First-principles data

When triclinic Bi4Cu3V2O14 in #2 is calculated with r²SCAN+U, the volume of the conventional unit cell (23 atoms) is 309.6 Å³.
When cubic KRbNaBiF6 in #216 is calculated with r2SCAN, the volume of the conventional unit cell is 715.1 Å³ and the number of atoms in the cell is 40.
We ran r²SCAN+rVV10 on tetragonal USb2 (uranium diantimonide) in #129 and found that its volume of the conventional unit cell (Z = 2) is 164.7 Å³.
When Sn2GeSi5 in P1 is calculated with PET-OMAD-S (machine-learned potential), the volume of the conventional unit cell is 376.4 Å³ and the number of atoms in the cell is 16.
When tetragonal Mg12Zn3NbTe16 in #121 is calculated with r²SCAN+rVV10, the volume of the conventional unit cell is 2076 Å³, the number of formula units Z is 2 and the volume per atom is 32.43 Å³.
When tetragonal NaAgO in #139 is calculated with r2SCAN, the volume of the conventional unit cell (Z = 8) is 408.7 Å³ and the volume per atom is 17.03 Å³.
When Sr2TiAlO6 in Fm-3m is calculated with r2SCAN, the volume of the conventional unit cell (Z = 4) is 457.0 Å³ and the volume per atom is 11.43 Å³.
When tetragonal Li2CdSnS4 in #121 is calculated with LDA, the volume of the conventional unit cell (Z = 2) is 342.4 Å³ and the volume per atom is 21.40 Å³.
We ran HSE06 on hexagonal Au3Cr7O12 in #193 and found that its volume of the conventional unit cell (Z = 2) is 488.4 Å³.
When monoclinic VSCl3 in #13 is calculated with r²SCAN+U+rVV10, the volume of the conventional unit cell is 458.8 Å³ and the number of formula units Z is 4.
When tetragonal NaLiAl2Te4 in #121 is calculated with r²SCAN+rVV10, the volume of the conventional unit cell is 505.1 Å³ and the number of formula units Z is 2.
We ran PBE0 on perovskite KZnF3 in Pm-3m and found that its volume of the conventional unit cell (5 atoms) is 67.70 Å³.
We ran PET-MAD-S 1.6 (machine-learned potential) on hexagonal KGaSi in #194 and found that its volume of the conventional unit cell is 159.3 Å³ and its number of formula units Z is 2.
When cubic Sr2HgGa in #225 is calculated with r2SCAN, the volume of the conventional unit cell is 484.8 Å³ and the number of atoms in the cell is 16.
When orthorhombic RbTl2PbBr5 in #71 is calculated with r²SCAN+rVV10, the volume of the conventional unit cell (18 atoms) is 716.9 Å³.
When monoclinic Hf6Co3NiSi6 in #8 is calculated with r2SCAN, the volume of the conventional unit cell (32 atoms) is 479.2 Å³.